First-principles data

Q: What does r²SCAN give for Hf2Pd2GaSb in I-42d (at 300 K)?
A: The lattice thermal conductivity (a) is 9.9 W/(m K), the lattice thermal conductivity (b) is 9.9 W/(m K) and the lattice thermal conductivity (c) is 9.5 W/(m K).

Task: estimate the r2SCAN+rVV10 result for monoclinic Pb5CdBr12 in C2/m, no. 12.
Answer: mean Bader basin volume (Pb) 25.3 Å³, mean Bader basin volume (Cd) 17.3 Å³ and mean Bader basin volume (Br) 38.5 Å³

Q: What does r²SCAN give for hexagonal Ca2YMg6 in P6/mmm, no. 191?
A: The colour CIELAB (L*) is 84, the colour CIELAB (a*) is -1, the colour CIELAB (b*) is 0.00 and the colour CIELAB (C*) is 1.

Q: What does r2SCAN+rVV10 with HSE06 band edges give for Cmc21 Al4CO4(010) on P63/mmc WS2(0001)?
A: The valence offset (film less substrate) is -2.93 eV and the conduction offset (film less substrate) is 0.77 eV.

Task: estimate the PBEsol+D3(BJ) result for triclinic ordered Zn0.8Cd0.2S0.6Te0.4 in P1, no. 1 (remark: doubtful: it includes the strain energy of another functional's geometry).
Answer: formation energy -0.6 eV/atom

Task: estimate the r²SCAN result for orthorhombic VWB2 in Pmc21, no. 26.
Answer: volume 10 Å³/atom

Task: estimate the r²SCAN result for monoclinic Sm2TbYN4 in P2/m, no. 10 (remark: 4f levels left out).
Answer: calculated least direct gap 0.29 eV

Q: What does vdW-DF3-opt2 give for cubic Ta6InSn in Pm-3, no. 200?
A: The volume is 18 Å³/atom.

Q: What does HSE06 give for tetragonal Hf3V2C3N2 in I4/mmm, no. 139 (cell parameters taken from Hf3Nb2C3N2)?
A: The density of states within about 0.2 eV of the Fermi level is 0.338 states/eV per atom.

Q: What does AM05 give for a (100) slab of orthorhombic Mo6Ag in Fmmm, no. 69 (7.8 Å thick film)?
A: The density of states within about 0.2 eV of the Fermi level is 0.904 states/eV per atom.

Task: estimate the r2SCAN+rVV10 result for C5H5NICl in P21/m.
Answer: formation energy -0.1 eV/atom

Task: estimate the HSE06 result for tetragonal ordered BaS0.25Se0.75 in P4/mmm, no. 123.
Answer: formation energy -2.3 eV/atom

Q: What does MACE-MPA-0 (machine-learned potential) give for SrCaSn2O6 in Amm2?
A: The bulk modulus is 121 GPa.

Q: What does r2SCAN+rVV10 give for Sr2Ca2Sb2S in I4/mmm?
A: The nearest neighbours (Ca–S) is 2.58 Å, the nearest neighbours (Sr–S) is 3.00 Å and the nearest neighbours (Sr–Sb) is 3.32 Å.

Task: estimate the r²SCAN result for hexagonal YRh6Ge4 in P-6m2, no. 187.
Answer: interband ε2 (3 eV) 14 and interband ε2 (5 eV) 9.8

Q: What does PBEsol give for TaPtCu4 in F-43m?
A: The lowest optical phonon at the zone centre (negative if imaginary) is 100.1 cm⁻¹, the electron-phonon coupling constant λ is 0.566 and the electrons' mean free path at 300 K is 2.642 nm.

Q: What does HSE06 give for monoclinic ordered MgSiAs0.5P1.5 in C2, no. 5?
A: The calculated band gap is 1.9 eV.

Task: estimate the r²SCAN result for tetragonal Pt5ZnBi in P4/mmm, no. 123.
Answer: states at the Fermi level 0.48 per eV per atom

Q: What does HSE06 + spin-orbit coupling give for n-type conduction in orthorhombic BaMgSi in Pnma, no. 62?
A: The Seebeck coefficient at 600 K (doping 1e+18 per cm³) is -30 μV/K, the Seebeck coefficient at 600 K (doping 1e+19 per cm³) is -309 μV/K, the Seebeck coefficient at 600 K (doping 1e+20 per cm³) is -174 μV/K and the Seebeck coefficient at 600 K (doping 1e+21 per cm³) is -69 μV/K.

Q: What does HSE06 give for a complex of N incorporated on the O sublattice and Al incorporated on the Zr sublattice in monoclinic ZrO2 in P21/c, no. 14 (remark: the host may rearrange around Al_Zr–N_O(0))?
A: The binding energy (positive if they attract) (Al_Zr(-1) + N_O(+1) → Al_Zr–N_O(0)) is 1.24 eV.

Q: What does r²SCAN give for monoclinic Ti2VC2 in C2/m, no. 12?
A: The rms displacement at 298 K (C, a) is 0.059 Å, the rms displacement at 298 K (C, b) is 0.060 Å and the rms displacement at 298 K (C, c) is 0.060 Å.

Q: What does HSE06 + spin-orbit coupling give for the ZnxCd1−xSe (x = 0.1875)–Zn0.375Cd0.25Mg0.375S0.6875Se0.3125 heterointerface, pseudomorphic on InP(001)?
A: The electron barrier from the first layer into the second is 0.749 eV, the hole barrier from the first layer into the second is 0.503 eV, the calculated first layer's gap is 1.46 eV and the calculated second layer's gap is 2.71 eV.

Q: What does HSE06 give for a (10-10) slab of trigonal Ba2H3I in P-3m1, no. 164 (terminated by a half layer of HI over BaH, from the bulk band edges)?
A: The surface ionization energy is 4.9 eV.

Q: What does r²SCAN give for CuRh(SO4)2 in C2/m?
A: The elastic constant (C46) is 13.7 GPa.

Task: estimate the r2SCAN+U result for trigonal BaNi(PO4)2 in P-3, no. 147.
Answer: mean electron effective mass 15.00 m_e

Q: What does PBEsol give for orthorhombic AuSnSb2 in Cmmm, no. 65 (pressurized to 1 GPa)?
A: The lowest optical phonon at the zone centre (negative if imaginary) is 61.53 cm⁻¹.

Task: estimate the AM05 result for monoclinic KO3Br in P21/m, no. 11.
Answer: calculated band gap 4.0 eV

Q: What does HSE06 give for interstitial O in Na14Cd2O9 in P-3?
A: The transition level above valence band (+1/0) is 0.18 eV and the transition level below conduction band (+1/0) is 2.70 eV.

Task: estimate the r2SCAN+rVV10 result for tetragonal RbLiSe in P4/nmm, no. 129.
Answer: formation energy -1.4 eV/atom

Task: estimate the r²SCAN result for monoclinic HgCr5Se8 in C2/m, no. 12.
Answer: net magnetic moment 1.0 μB/atom

Q: What does r²SCAN give for hexagonal ZrRuAs in P-62m, no. 189?
A: The mean Bader charge (Zr) is 1.60 e, the mean Bader charge (Ru) is -0.59 e and the mean Bader charge (As) is -1.01 e.

Task: estimate the r2SCAN+rVV10 shifted to the HSE06 gap result for monoclinic MgHTe in C2/m, no. 12.
Answer: onset of direct absorption at 1 per μm 3.86 eV, calculated onset above band gap 0.27 eV, onset of direct absorption at 10 per μm 4.21 eV, direct absorption at 589 nm 0.00 per μm and efficiency of an ideal solar cell 0.5 μm thick by direct absorption 0.2 %